Within r2SCAN, rhombohedral Sr2Pd2Cu15 (R-3m, No. 166) is found to have an imaginary dielectric function ε2 (interband only) at 0.5 eV of 85, an imaginary dielectric function ε2 (interband only) at 0.75 eV of 44, an imaginary dielectric function ε2 (interband only) at 1 eV of 28, an imaginary dielectric function ε2 (interband only) at 1.25 eV of 22, an imaginary dielectric function ε2 (interband only) at 1.5 eV of 19 and an imaginary dielectric function ε2 (interband only) at 2 eV of 13. tetragonal ThFe2C2 (I4/mmm, No. 139) was studied in r2SCAN, where its density of states at the Fermi level with spin-orbit coupling equals 0.45 per eV per atom. tetragonal Ta2Fe6B (I4/mmm, No. 139) was studied in r2SCAN, where its ħω_p equals 2.22 eV, its rms electron group velocity at EF equals 1.75 ×10⁵ m/s, its resistivity–mean free path product (ρλ) equals 19.5 ×10⁻¹⁶ Ω m², its minimum plasma energy ħω_p equals 2.14 eV, its maximum plasma frequency equals 2.26 eV and its figure of merit ρλ along the optimal transport axis equals 19.4 ×10⁻¹⁶ Ω m². tetragonal Y4ZrRh3 (I4/mcm, No. 140) was studied in r2SCAN, where its mean atoms-in-molecules (AIM) charge on Y equals 1.47 e, its mean atoms-in-molecules (AIM) charge on Zr equals 1.04 e and its mean atoms-in-molecules (AIM) charge on Rh equals -2.31 e. tetragonal Pu5Ir3 (I4/mcm, No. 140) was studied in r2SCAN, where its plutonium 6d occupation number per atom equals 2.3, its centre of gravity of the occupied Pu 6d states with respect to the Fermi energy equals -2.65 eV, its plutonium 5f occupation number per atom equals 5.3, its centre of gravity of the occupied Pu 5f states with respect to the Fermi energy equals -1.22 eV, its iridium 5d occupation number per atom equals 7.8 and its centre of gravity of the occupied Ir 5d states with respect to the Fermi energy equals -2.93 eV. Within r²SCAN+U, rhombohedral Cu2MnCr3O8 (R-3m, No. 166) is found to have a copper electric field gradient (Vzz) of 12.9 ×10²¹ V/m², a ηQ(Cu) of 0.00, an abs(CQ) for Cu of 68.4 MHz, a frequency of the uppermost Cu NQR line of 34.2 MHz, a manganese electric field gradient (Vzz) of -1.83 ×10²¹ V/m² and a ηQ(Mn) of 0.00. monoclinic HgCd2S3 (Cc, No. 9) was studied in r²SCAN+rVV10, where its highest phonon frequency ω_max equals 299 cm-1, its average phonon frequency ⟨ω⟩ equals 166 cm-1, its Debye temperature θD from the average phonon frequency equals 319 K, its largest phonon band gap equals 75 cm-1, its zero-point energy equals 30.9 meV atom⁻¹ and its heat capacity per unit mass at constant volume and 298 K equals 0.267 J/g·K. Within r2SCAN, the (20-21) surface of Hf3OsCu2 (P-3m1) is found to have a surface formation energy of 2.1 J/m².